First-principles data

Calculations on La2B3C2 in P2/m with r2SCAN meta-GGA yield a bulk modulus of 88 GPa.